First-principles data

compound	symmetry	method	remark	energy release (−ΔE) for reaction with water ice [eV per molecule]
monoclinic O2Si	P21	r²SCAN	the crystal is unstable	7.54